DFT results

TM predicts that CaCu₂SiAs (I4mm, no. 107) has a unit cell volume (10 atoms) of 162.6 Å³.
r²SCAN predicts that K₂PdBi₂ (Cmcm, no. 63) has a volume of the unit cell of 748.0 Å³, a number of atoms in the cell of 20 and a volume per atom of 37.40 Å³.
GGA-PBEsol predicts that La4ZnAg5 (Amm2) has a unit-cell volume of 490.9 Å³, a number of formula units Z of 2 and a volume per atom of 24.54 Å³.
HSE06 predicts that InGa₅PSb₅ (P3m1, no. 156) has a cell volume of 341.2 Å³, a number of atoms in the cell of 12 and a volume per atom of 28.43 Å³.
HSE06 predicts that SrNi₄O₈ (R-3m, no. 166) has a volume of the conventional unit cell (hexagonal axes, 39 atoms) of 494.1 Å³ and a volume per atom of 12.67 Å³.
r²SCAN predicts that NiAs-type CrTe (P63/mmc) has a cell volume (Z = 2) of 95.16 Å³ and a volume per atom of 23.79 Å³.
r²SCAN predicts that NbZr₃C₂N₂ (Cmmm, no. 65) has a conventional cell volume (Z = 2) of 193.5 Å³.
PET-OMAD-S (machine-learned potential) predicts that Ga₃As₂Sb (C2, no. 5) has a volume of the unit cell of 588.0 Å³, a number of formula units Z of 4 and a volume per atom of 24.50 Å³.
r2SCAN+rVV10 gives VSbF₈ (Imm2, no. 44) a unit cell volume (20 atoms) of 223.0 Å³.
r²SCAN predicts that CsPr(SeO₄)₂ (P-3, no. 147) has a unit cell volume of 244.1 Å³ and a number of formula units Z of 1.
LDA gives PO2 (I41/amd) a volume of the unit cell (Z = 4) of 116.2 Å³.
HSE06 predicts that BaLaAgS₃ (P2₁/m, no. 11) has a unit cell volume of 304.9 Å³, a number of formula units Z of 2 and a volume per atom of 25.41 Å³.
MACE-MPA-0 (machine-learned potential) predicts that LaRuMnSi2 (F222) has a unit cell volume of 1072 Å³ and a number of formula units Z of 12.
GGA-PBEsol gives CdMnS₂ (R3m, no. 160) (remark: not the ground state) a volume of the unit cell (hexagonal axes) of 274.8 Å³, a number of formula units Z of 3 and a volume per atom of 22.90 Å³.
GGA-PBEsol predicts that TbPtSb (F-43m, no. 216) has a unit-cell volume of 279.6 Å³ and a number of formula units Z of 4.
r²SCAN predicts that K₄ZnAs₂ (R-3m, no. 166) has a volume of the unit cell (hexagonal axes) of 765.0 Å³ and a number of formula units Z of 3.
HSE06 predicts that CaNbO₄ (P-1, no. 2) has a unit cell volume (Z = 2) of 169.3 Å³.
r²SCAN gives Ba₂AuCu (Amm2, no. 38) a cell volume V (Z = 2) of 265.7 Å³.
r2SCAN+U+rVV10 gives (H₃O)PbFe₅(HSO₄)₆(SO₄)₆ (P1, no. 1) a unit cell volume of 936.3 Å³, a number of formula units Z of 1 and a volume per atom of 12.32 Å³.
PET-MAD-S 1.6 (machine-learned potential) predicts that In₅P₂As₂Sb (Imm2, no. 44) has a volume of the conventional unit cell (20 atoms) of 569.8 Å³.
EAM (force field) gives Mo3Ag (Pm-3m) a volume of the conventional unit cell of 70.12 Å³, a number of formula units Z of 1 and a volume per atom of 17.53 Å³.
LDA gives Cr₄Ru₈BeSn₃ (Pm-3m, no. 221) (remark: not the ground state) a unit cell volume (Z = 1) of 216.0 Å³.
HSE06 predicts that Mn₃Co (Pmmn, no. 59) has a volume of the unit cell (Z = 2) of 79.78 Å³.
r2SCAN+rVV10 gives Nb₂B₃Sb (Cmcm, no. 63) a conventional cell volume (Z = 4) of 315.4 Å³ and a volume per atom of 13.14 Å³.